Simulation summary

| Crystal | Space group | System | Method | Result |
|---|---|---|---|---|
| InSc₂ | P6̄2m, no. 189 | - | DFT (r2SCAN) | magnetisation 0.20 T; spin polarisation at Fermi level 32 % |
| CaAlO(BO3) | Ccc2 | at 300 K | DFT (r2SCAN) | frequency below which heat is carried (50%) 62 cm-1; frequency below which heat is carried (90%) 340 cm-1 |
| B₈Os₇ReTh₂ | P1, no. 1 | - | DFT (r2SCAN) | density 14.83 g/cm³; energy above competing phases 15 meV/atom; cohesive energy 7.46 eV/atom; states at Fermi level 0.44 per eV per atom |
| AgLu₂Pd | P4/mmm, no. 123 | in the Sc₂PdAg lattice | r2SCAN+SOC | density of states within about 0.2 eV of the Fermi level 0.597 states/eV per atom; mean Fermi velocity 6.097 10⁵ m/s |
| Ce₂Ni₃Si₄Tc | P4̄m2, no. 115 | - | DFT (r2SCAN) | states at the Fermi level 0.50 per eV per atom |
| LaMn2GeP | I4mm | - | DFT (r2SCAN) | states at the Fermi level 0.39 per eV per atom |
| As₂CaZn₂ | P3̄m1, no. 164 | arsenic self-interstitial, in the growth environment that most promotes this defect | r2SCAN with HSE06 band edges | formation energy with Fermi level in mid gap 2.84 eV |
| ZnPtO3 | R3c | - | DFT (PBEsol) | elastic Debye temperature 437.6 K |
| Cu₃SbTe₄ | I4̄2m, no. 121 | - | r2SCAN+rVV10 | density 6.23 g/cm³; energy above competing phases 28 meV/atom; cohesive energy 3.21 eV/atom; states at Fermi level 0.25 per eV per atom |
| Al₄O₈Si | C2/m, no. 12 | (001) face | DFT (PBEsol) | surface energy 1.2 J/m² |
| half-Heusler CoSbTi | F4̄3m, no. 216 | - | PBE+U | net magnetic moment 0.0 μB per atom |
| wurtz-stannite Cu₂S₄SiZn | - | - | DFT (r2SCAN) | formation energy -0.7 eV per atom |
| AlCo₂Sc₂ | Immm, no. 71 | - | DFT (LDA) | density of states within about 0.2 eV of the Fermi level 0.772 states/eV per atom |
| Al₂GaIn₂Sb₅ | R3m, no. 160 | at a pressure of 0.5 GPa | DFT (PBEsol) | lowest optical phonon at the zone centre (negative if imaginary) 27.04 cm⁻¹ |
| I₆K₂RbSc | R3, no. 146 | - | r2SCAN+rVV10 | quadrupole coupling size (Sc) 0.370 MHz; highest NQR line (Sc) 0.079 MHz |
| 2H-WSe2 | P63/mmc | Cu on W's site | r2SCAN+rVV10 with HSE06 band edges | zero phonon line (electron capture at charge 0) 0.82 eV; relaxation energy (electron capture at charge 0) 0.05 eV; emission peak if radiative (electron capture at charge 0) 0.76 eV; emission width at 300 K (electron capture at charge 0) 0.13 eV |